formula & symmetry & theory & distance to the next valence band [eV] \\
\hline
Cs4BrClF2 & P2/m & r2SCAN+rVV10 & 0.04 \\
HgNa6Br6Cl2 & Fm-3m & r2SCAN+rVV10 & 0.00 \\